## Sc3BiSe4Te2 in Cm
rVV10 results
CBM effective mass: 0.68 m_0

## tetragonal AsInO4 in I4_1/amd, no. 141
r2SCAN results
CBM effective mass: 0.26 m_0